First-principles data

Crystal  Symmetry  System  Method  Lowest zone-center optical phonon frequency (negative if imaginary) [cm-1]
MnCo2  Fd-3m  -  DFT-r2SCAN  177.3
Al1 W1  P4/nmm  same cell size and shape as WSi  DFT-r2SCAN  180.0
Al4 As4 In1 N1  R3m  same cell size and shape as InGa4NAs4  DFT-PBEsol  42.92
As1 B1 Si2  I-42d  -  MACE-MPA-0 (machine-learned potential)  94.95